Computed values

crystal; symmetry; functional; result
Mg2FeGa3; Cmcm; DFT (r2SCAN); "Fe 3d partial density of states at the Fermi level per eV per Fe atom 0.63; Ga 4s partial density of states at the Fermi level per eV per Ga atom 0.055; Ga 4p partial density of states at the Fermi level per eV per Ga atom 0.22"
Sc8P3S4; C2/m; DFT (r2SCAN); "Sc 3d partial density of states at the Fermi level per eV per Sc atom 0.66; P 3p partial density of states at the Fermi level per eV per P atom 0.076; S 3p partial density of states at the Fermi level per eV per S atom 0.050"
Ti3Nb3Au2; R32; DFT (r2SCAN); "Ti 3d partial density of states at the Fermi level per eV per Ti atom 0.54; Nb 4d partial density of states at the Fermi level per eV per Nb atom 0.67; Au 5d partial density of states at the Fermi level per eV per Au atom 0.11"
La4Ni2Cu5; P2/m; DFT (r2SCAN); "La 5d partial density of states at the Fermi level per eV per La atom 1.00; La 4f partial density of states at the Fermi level per eV per La atom 0.098; Ni 3d partial density of states at the Fermi level per eV per Ni atom 0.42; Cu 3d partial density of states at the Fermi level per eV per Cu atom 0.078"